Task: estimate the r²SCAN+U result for ZnGaCrO₄ (No. 74).
Answer: electron occupation of the 3d subshell per chromium atom 4.1, occupied Cr 3d band center relative to the valence band maximum -1.86 eV, electron occupation of the 2p subshell per oxygen atom 5.1 and occupied O 2p band center relative to the valence band maximum -3.33 eV

Task: estimate the hybrid DFT (HSE06) result for C₈H₁₀N₄O₅ (No. 2).
Answer: calculated Eg 4.14 eV